DFT results

When trigonal LiIrS2 (P-3m1) is calculated with DFT-PBEsol, the bulk modulus is 81 GPa.